Computed values

CdSnF$_{6}$ [R-3], interstitial fluorine (F$_{\mathrm{i}}$), at the chemical potential limit most favorable to the defect
functional: r2SCAN with HSE06 band edges
defect formation energy of the +1 charge state for E$_{F}$ at the valence band edge: 0.79 eV
defect formation energy of the 0 charge state for E$_{F}$ at the valence band edge: 2.06 eV
defect formation energy of the -1 charge state for E$_{F}$ at the valence band edge: 4.46 eV